DFT results

1. Cs₃Au₃P₂ in R3̄m: TASK computed TASK band gap indirectness (E_dir − E_g) 0.18 eV
2. ZrP₂O₆F₂ in P3̄m1, (0001) in-plane biaxial strain of +2%: r²SCAN+D3(BJ) (remark: doubtful) volume 13.6 Å³/atom
3. MgCd₃S₂Se₂ in Fmm2: GGA-PBEsol direction-averaged hole mass m_h (harmonic mean) 0.324 m₀, isotropic shear modulus μ (Hill approximation) 16.25 GPa, modulus of elasticity (Hill average) 44.39 GPa, Hill-averaged Poisson ratio 0.366, v_L (polycrystal) 4.045 km s⁻¹, polycrystalline transverse sound velocity 1.861 km s⁻¹
4. BiTe in P6₃/mmc: r²SCAN+D3(BJ) DOS near E_F (about ±0.4 eV) 0.610 states/eV per atom
5. R3̄m Ba₃As₂O₈(0001)/Fd3̄m ZnGa₂O₄(111) heterojunction: r²SCAN+rVV10 with HSE06 band edges VBO (Ba₃As₂O₈ relative to ZnGa₂O₄) -1.40 eV, CBO (Ba₃As₂O₈ relative to ZnGa₂O₄) 0.452 eV
6. Zr₃Pt₄Sb₄ in Pc: HSE computed smallest direct band-gap energy E_g,dir 1.22 eV
7. RuB₂/AlGaSb₂(110): r²SCAN interfacial energy per unit area (γ_int) 1.03 J/m^2
8. TlAtBr₂ in R3̄m: r²SCAN+rVV10 Br 4p-band center vs. VBM (occupied states) -2.50 eV